Calculated properties

With HSE06 + SOC, we obtain for hole carriers in rhombohedral RbBO2 in R-3c (remark: The holes are so heavy that they may hop rather than move in bands, which the calculation assumes) a maximum PF/τ at 300 K of 5.3 ×10¹⁰ W/(m K² s), a maximum PF/τ at 600 K of 5.2 ×10¹⁰ W/(m K² s) and a maximum PF/τ at 900 K of 4.1 ×10¹⁰ W/(m K² s).

With r²SCAN, we obtain for monoclinic RbO3 in P21/c a volume per atom of 17.7 A^3/atom.

Calculations on CsKReS4 in P21/m with r2SCAN+rVV10 yield a calculated insulating-spin bandgap of 1.94 eV.

With r²SCAN, we obtain for the (010) surface of ScZr7 in Immm (9.8 Å film) a surface formation energy of 1.88 J m⁻².

With r²SCAN, we obtain for tetragonal ZrMo4 in I4/m a volume-normalized absorption cross section of a small nanosphere in water (400–700 nm) of 9.8 μm²/μm³ and a volume-normalized absorption cross section of a small nanosphere in water (700–1350 nm) of 3.6 μm²/μm³.

Measurements on Mg3Sb2 (P-3m1) find a formation enthalpy of -71.7 kcal/mol (298 K). With HSE, we obtain for trigonal Mg3Sb2 an E_form of -0.48 eV per atom.

Calculations on La3InO6 in Cmc21 with r²SCAN yield a r.m.s. amplitude of vibration of lanthanum parallel to the a axis at 298 K of 0.073 Å, a La rms displacement from equilibrium along b, ⟨u_b²⟩^(1/2), at 298 K of 0.075 Å, a u_rms of La along c at 298 K of 0.071 Å, a r.m.s. amplitude of vibration of indium parallel to the a axis at 298 K of 0.092 Å, an In rms displacement from equilibrium along b, ⟨u_b²⟩^(1/2), at 298 K of 0.083 Å and a u_rms of In along c at 298 K of 0.066 Å.

With GGA-PBEsol, we obtain for the (100) facet of tetragonal VRh4Pt4 in I4/mmm (8.1 Å film) a near-Fermi-level density of states (DOS, window half-width ≈ 0.2 eV) of 1.204 states/eV per atom.